At the r2SCAN+D3 level, Cs₃Bi₃O₈ (P-3m1, no. 164) shows a magnetic moment per formula unit of 0.00 μB.

According to r2SCAN+rVV10, Li₅Nd₃C₂ (P4/mmm, no. 123) (remark: 4f moments left out) has a net moment per formula unit of 0.00 μB.

According to r2SCAN, Ca₂MgCr₂O₇ (Cmc2₁, no. 36) (remark: another spin order may be lower) has a net magnetic moment per formula unit of 4.00 μB.

At the HSEsol level, Mg₄VN₄ (P-43m, no. 215) (remark: another spin order may be lower) shows a total spin moment of 1.00 μB/formula unit.

According to r2SCAN, Ca₁₃Cd₄O₁₇ (P4/mmm, no. 123) has a net moment per formula unit of 0.00 μB.

According to r2SCAN, KMnZrF₇ (Cmcm, no. 63) (remark: other calculations of this phase find no net moment) has a net moment per formula unit of 5.0 μB.

According to r2SCAN, Rb₂FeF₆ (I4/mmm, no. 139) has a net magnetic moment per formula unit of 0.00 μB.

At the r2SCAN level, UAs2 (P4/nmm) shows a magnetic moment per formula unit of 0.00 μB.

According to r2SCANh, CdBeS2 (Pna21) has a magnetic moment per formula unit of 0.00 μB.

At the r2SCAN level, RuFeP₂ (P2₁/m, no. 11) shows a magnetic moment per formula unit of 0.43 μB.

According to r2SCAN+rVV10, ScAg₃Sb₂ (R-3m, no. 166) has a magnetic moment of 0.00 μB per formula unit.

According to r2SCAN, Ga₅Ge₂ (Pbca, no. 61) has a magnetic moment per formula unit of 0.00 μB.

According to r2SCAN, Co₃NiAl₄ (Im-3m, no. 229) (remark: another spin order may be lower) has a magnetic moment of 1.69 μB/formula unit.

According to r2SCAN, K2TaSbO6 (Fm-3m) has a total spin moment per formula unit of 0.00 μB.

According to WC, Co₂PtPdNi₄ (Pmm2, no. 25) (remark: another spin order may be lower) has a net magnetic moment per formula unit of 7.14 μB.

At the r2SCAN level, Fe₅B₂ (C2/c, no. 15) shows a magnetic moment of 11.59 μB/formula unit.

According to PBE+U, Li3Fe4CdO8 (C2/m) (remark: another spin order may be lower) has a magnetic moment of 8.99 μB/formula unit.

At the r2SCAN level, Tl₂Co₂O₃ (P4₃2₁2, no. 96) shows a total spin moment per formula unit of 0.00 μB.

At the r2SCAN+U level, CoPdF₆ (R-3, no. 148) shows a net moment per formula unit of 3.00 μB.

At the HSE06 level, KNiAu₃C₆N₆ (P312, no. 149) shows a net moment of 2.00 μB per formula unit.

At the r2SCAN+U level, CrRuO₄ (I4₁md, no. 109) shows a magnetic moment of 0.00 μB per formula unit.

According to r2SCAN+U, TmNiO3 (P21/c) (remark: 4f moments left out) has a net magnetic moment of 1.0 μB per formula unit.

According to r2SCAN, KSrSbF₆ (P3, no. 143) has a net moment of 0.00 μB/formula unit.

According to r2SCAN, Ba₄YNp₃O₁₂ (C2/m, no. 12) has a net magnetic moment of 2.0 μB/formula unit.

According to r2SCAN, LaScTi₂O₆ (R3, no. 146) (remark: another spin order may be lower) has a magnetic moment of 2.0 μB/formula unit.

At the r2SCAN+rVV10 level, La₂PCl₂ (P-3m1, no. 164) shows a total spin moment of 0.00 μB per formula unit.

At the r2SCAN level, K₂GeH₃ (P3m1, no. 156) shows a net moment per formula unit of 0.00 μB.

According to r2SCAN, LiMg₂Ni₅B (I4mm, no. 107) has a magnetic moment of 0.00 μB/formula unit.

At the HSE06 level, tetragonal TmAgTe₂ (remark: other calculations of this phase find no net moment) shows a total magnetic moment per formula unit of 2.0 μB.

According to r2SCAN, LiAl₂TaN₄ (Pmn2₁, no. 31) has a net magnetic moment of 0.00 μB/formula unit.

According to r2SCAN, NpCu₄Al₈ (I4/mmm, no. 139) has a total spin moment of 0.00 μB per formula unit.

At the PBEsol level, Ac₃Pt (P-3m1, no. 164) shows a magnetic moment per formula unit of 0.00 μB.